With r²SCAN+rVV10, we obtain for HfBa2O4 (I4/mmm) a max. AOFM for longitudinal acoustic waves of 1.99 10⁻¹⁵ s³/kg, a highest value of the Brillouin figure n⁷p²/(ρv) of 43.1 10⁻⁹ m² s/kg, a dn_avg/dP of 2.14 10⁻³ per GPa and a maximum stress-optic constant C of 4.30 per TPa.